{"compound": "NaAmO2", "space_group": "I4_1/amd", "method": "r²SCAN", "closest Am–O contact distance [Å]": 2.34, "closest Na–O contact distance [Å]": 2.38}
{"compound": "Ba3Ni7Al2", "space_group": "R-3m", "method": "r²SCAN", "distance between nearest nickel atoms [Å]": 2.36, "closest Ni–Al contact distance [Å]": 2.40, "closest Ba–Ni contact distance [Å]": 3.14, "distance between nearest barium atoms [Å]": 3.36}
{"compound": "Sc3VNi12", "space_group": "P4/mmm", "method": "r²SCAN", "distance between nearest nickel atoms [Å]": 2.45, "closest V–Ni contact distance [Å]": 2.45, "closest Sc–Ni contact distance [Å]": 2.57}
{"compound": "TaFe4Au", "space_group": "F-43m", "method": "r²SCAN", "distance between nearest iron atoms [Å]": 2.40, "closest Ta–Fe contact distance [Å]": 2.84, "closest Fe–Au contact distance [Å]": 2.85}
{"compound": "Ba2Sr3InAl5", "space_group": "P-6m2", "method": "r²SCAN", "distance between nearest aluminum atoms [Å]": 2.71, "closest Sr–Al contact distance [Å]": 3.43, "closest Sr–In contact distance [Å]": 3.43, "closest Ba–Al contact distance [Å]": 3.67}
{"compound": "alpha-cristobalite SiO2", "method": "r²SCAN", "closest Si–O contact distance [Å]": 1.61}
{"compound": "Ni3PdGa3Al", "space_group": "R3", "method": "r²SCAN", "closest Ni–Ga contact distance [Å]": 2.40, "closest Ni–Al contact distance [Å]": 2.44, "closest Pd–Ga contact distance [Å]": 2.48}
{"compound": "SrPt2O4", "space_group": "I4_1/a", "method": "r²SCAN", "closest Pt–O contact distance [Å]": 1.97, "closest Sr–O contact distance [Å]": 2.49}
{"compound": "NbCuSi2", "space_group": "P4/nmm", "method": "r²SCAN", "closest Cu–Si contact distance [Å]": 2.40, "distance between nearest silicon atoms [Å]": 2.53, "closest Nb–Si contact distance [Å]": 2.65}
{"compound": "Co8Ge2B3", "space_group": "Pmmn", "method": "r²SCAN", "distance between nearest boron atoms [Å]": 1.81, "closest Co–B contact distance [Å]": 2.01, "closest Co–Ge contact distance [Å]": 2.33}
{"compound": "MgNbNi6", "space_group": "P4/mmm", "method": "r²SCAN", "closest Nb–Ni contact distance [Å]": 2.54, "distance between nearest nickel atoms [Å]": 2.54, "closest Mg–Ni contact distance [Å]": 2.56}
{"compound": "Ag5Mn3Cl16", "space_group": "Cm", "method": "r²SCAN+U+rVV10", "closest Mn–Cl contact distance [Å]": 2.27, "closest Ag–Cl contact distance [Å]": 2.48}
{"compound": "MgAu3Zn2", "space_group": "P4/mmm", "method": "r²SCAN", "closest Au–Zn contact distance [Å]": 2.73, "closest Mg–Au contact distance [Å]": 2.83}
{"compound": "GaAlAsP", "space_group": "R3m", "method": "r²SCAN", "closest Al–P contact distance [Å]": 2.37, "closest Ga–P contact distance [Å]": 2.40, "closest Al–As contact distance [Å]": 2.43}
{"compound": "Sc6MoSb2", "space_group": "P-62m", "method": "r²SCAN", "closest Sc–Mo contact distance [Å]": 2.73, "closest Sc–Sb contact distance [Å]": 2.97}
{"compound": "Ni3Cu", "space_group": "Imm2", "method": "r²SCAN", "distance between nearest nickel atoms [Å]": 2.46, "closest Ni–Cu contact distance [Å]": 2.47}
{"compound": "Ba2RhPtIn6", "space_group": "Immm", "method": "r²SCAN", "closest Rh–In contact distance [Å]": 2.56, "closest Pt–In contact distance [Å]": 2.61, "closest Ba–In contact distance [Å]": 3.68}
{"compound": "CaLaB12", "space_group": "Fm-3m", "method": "r²SCAN", "distance between nearest boron atoms [Å]": 1.66, "closest Ca–B contact distance [Å]": 3.05, "closest La–B contact distance [Å]": 3.05}
{"compound": "Hf2TiRh", "space_group": "P4/mmm", "method": "r²SCAN", "closest Hf–Rh contact distance [Å]": 2.88, "closest Hf–Ti contact distance [Å]": 2.88}
{"compound": "BaUCuAs3", "space_group": "Cmcm", "method": "r²SCAN+rVV10", "closest Cu–As contact distance [Å]": 2.42, "closest U–As contact distance [Å]": 2.73, "closest Ba–As contact distance [Å]": 3.27}
{"compound": "K3AcBr6", "space_group": "P21/c", "method": "r²SCAN+rVV10", "closest Ac–Br contact distance [Å]": 3.02, "closest K–Br contact distance [Å]": 3.17}
{"compound": "Tl2Ca(SeO3)2", "space_group": "C2/m", "method": "r²SCAN+rVV10", "closest Se–O contact distance [Å]": 1.69, "closest Ca–O contact distance [Å]": 2.34, "closest Tl–O contact distance [Å]": 2.62}
{"compound": "Cu15Ga", "space_group": "P4/mmm", "method": "r²SCAN", "distance between nearest copper atoms [Å]": 2.52, "closest Cu–Ga contact distance [Å]": 2.55}
{"compound": "HfIr3", "space_group": "Pm-3m", "method": "r²SCAN", "closest Hf–Ir contact distance [Å]": 2.79}